Simulation summary

P41212 SiO2(001) on P41212 TeO2(100) by r2SCAN+rVV10 → minimum distance across the interface d_min 1.63 angstrom
fcc Au(111) deposited on cubic CaSe(100), fit 2 by r2SCAN+rVV10 → minimum distance across the interface d_min 2.80 angstrom, interfacial dipole 1.70 eV
I41/amd Mo2N(001) on R-3m Ba3Nb2O8(0001) by r2SCAN+rVV10 → minimum distance across the interface d_min 2.16 angstrom
Fm-3m LaS(100) on P63/mmc WS2(0001) by r2SCAN+rVV10 → minimum distance across the interface d_min 3.09 angstrom, interfacial dipole -2.36 eV
fcc Au(111) deposited on rhombohedral NaYS2(0001) by r2SCAN+rVV10 → minimum distance across the interface d_min 2.90 angstrom, interfacial dipole 1.96 eV
β′-NbRu(101) deposited on orthorhombic MgB4(101) by r2SCAN+rVV10 → minimum distance across the interface d_min 2.33 angstrom, interfacial dipole 1.96 eV
cubic Sr3SnO(100) deposited on tetragonal HfO2(001) by r2SCAN+rVV10 → minimum distance across the interface d_min 2.31 angstrom, interfacial dipole -1.25 eV
bcc Cs(110) deposited on trigonal MgBr2(0001) by r2SCAN+rVV10 → minimum distance across the interface d_min 3.74 angstrom, interfacial dipole 0.0241 eV